DFT results

CsCl3 (space group Pnma)
functional: a calculation of effective masses (r2SCAN on HSE06's structure, without spin-orbit coupling)
remark: or more
electron mass in the heaviest direction: 50 mₑ
hole mass in the heaviest direction: 50 mₑ